Calculated properties

Crystal	Space group	System	Method	Cubic forces at classical thermal displacements percent of harmonic	Four phonon percent of heat carrying phonons scattering	Tunnelling percent of conductivity
orthorhombic InCrSe3	Pnma	at 300 K	r2SCAN+rVV10	18	9	2
rhombohedral CuMnIn4S8	R3m	at 600 K	DFT-r2SCAN	29	14	18
rhombohedral TlBa3US6	R-3c	at 600 K	r2SCAN+rVV10	26	12	33
Ga2GeO4	Ama2	at 300 K	DFT-r2SCAN	17	29	6